Crystal, Symmetry, Method, Remark, Ionic part of the EO coefficient r51 [pm/V], Ionic part of the EO coefficient r11 [pm/V], Ionic part of the EO coefficient r33 [pm/V], Ionic part of the EO coefficient r41 [pm/V], Ionic part of the EO coefficient r13 [pm/V], Ionic part of the EO coefficient r22 [pm/V]
Sn3(PO4)F3, "R3, #146", r2SCAN, signs depend on the cell's orientation, -3.53, 2.66, -3.24, -2.66, 1.50, -1.07